First-principles data

formula & space group & theory & V/N [Å^3/atom] \\
\hline
Sc$_6$PdZn$_3$ & P2$_1$/m, #11 & r2SCAN meta-GGA & 19.5 \\
YbGaGe & P6$_3$/mmc, #194 & r2SCAN meta-GGA & 21.0 \\
NiZr2S4 & C2/m & r2SCAN meta-GGA & 18.4 \\
La$_2$YIn$_3$Te$_6$ & C2/m, #12 & r2SCAN+rVV10 & 35.4 \\
Na$_2$TlInBr$_4$ & P2/m, #10 & GGA-PBEsol & 30.4 \\
ZnHgSe$_2$ & P$\bar{4}$m2, #115 & BEEF-vdW & 27.7 \\
Ga$_3$Al$_3$P$_5$As & P3m1, #156 & DFT-LDA & 20.4 \\
Sc$_2$TiN$_2$ & Immm, #71 & HISS & 12.8 \\